Computed values

According to r2SCAN, Ba3Y4O9 (R3) has a density of 5.55 g/cm³, an energy above competing phases of 11 meV/atom and a cohesive energy of 6.48 eV/atom. At the r²SCAN+rVV10 level, Tl2O (P-3m1) shows a density of 10.32 g/cm³, an energy above competing phases of -84 meV/atom and a cohesive energy of 3.20 eV/atom. Measurements on Tl2O (R-3m) find a cohesive energy of 2.69 eV per atom (heats of formation). Measurements on Tl2O (rhombohedral, R-3m) find a density of 10.36 g/cm³. At the r²SCAN+rVV10 level, aluminum rubidium sulfate (RbAl(SO<sub>4</sub>)<sub>2</sub>) (P-3) shows a density of 3.21 g/cm³, an energy above competing phases of -40 meV/atom and a cohesive energy of 4.90 eV/atom. According to r2SCAN, barium aluminum oxide (BaAl<sub>2</sub>O<sub>4</sub>) (R3) has a density of 3.80 g/cm³, an energy above competing phases of 64 meV/atom and a cohesive energy of 6.20 eV/atom. As measured, BaAl2O4 (P63) has a density of 3.99 g/cm³. According to r2SCAN, PtSi<sub>3</sub>P<sub>2</sub> (P1) has a density of 5.51 g/cm³, an energy above competing phases of -61 meV/atom and a cohesive energy of 4.87 eV/atom. According to r2SCAN, CeNiSi<sub>2</sub> (Cmcm) has a density of 6.25 g/cm³, an energy above competing phases of -40 meV/atom, a cohesive energy of 5.34 eV/atom and a states at Fermi level of 0.94 per eV per atom. In the lab, it shows a density of 6.12 g/cm³ (CeNiSi2 type, X-ray density, X-ray diffraction). At the r²SCAN+rVV10 level, Rb2Mg3GeP4 (C222) shows a density of 2.91 g/cm³ and a cohesive energy of 3.19 eV/atom. According to r2SCAN, dilithium chromate (Li<sub>2</sub>CrO<sub>4</sub>) (Fd-3m) has a density of 3.18 g/cm³, an energy above competing phases of 23 meV/atom and a cohesive energy of 4.69 eV/atom. Experimentally, Li2CrO4 (phenacite structure, R-3) has a density of 2.426 g/cm³. According to r2SCAN, PaOsSn (P-62m) has a density of 14.13 g/cm³, an energy above competing phases of -107 meV/atom, a cohesive energy of 6.29 eV/atom and a states at Fermi level of 0.35 per eV per atom. At the r2SCAN level, orthorhombic TcCdB4 (Pbam) shows a density of 6.99 g/cm³, an energy above competing phases of 367 meV/atom, a cohesive energy of 5.22 eV/atom and a states at Fermi level of 0.22 per eV per atom. According to r²SCAN+rVV10, K<sub>2</sub>Hg<sub>3</sub>Ge<sub>2</sub>Te<sub>8</sub> (C2) has a density of 5.75 g/cm³ and a cohesive energy of 2.53 eV/atom. According to r2SCAN, AgCuB2S4 (I-4) has a density of 4.40 g/cm³ and an energy above competing phases of 50 meV/atom. At the PBE level, RbSbTeO<sub>6</sub> (Imma) shows a density of 5.21 g/cm³, an energy above competing phases of -51 meV/atom and a cohesive energy of 4.05 eV/atom. According to r²SCAN+rVV10, KNi4Se2 (Cmmm) has a density of 6.17 g/cm³, an energy above competing phases of 58 meV/atom, a cohesive energy of 4.12 eV/atom and a states at Fermi level of 0.56 per eV per atom. At the r2SCAN level, Na<sub>7</sub>LiGe<sub>4</sub>O<sub>12</sub> (P2/m) shows a density of 4.45 g/cm³ and a cohesive energy of 4.37 eV/atom. At the PBE level, CsB<sub>6</sub>S<sub>3</sub> (R-3) shows a density of 3.55 g/cm³, a cohesive energy of 4.96 eV/atom and a states at Fermi level of 0.02 per eV per atom.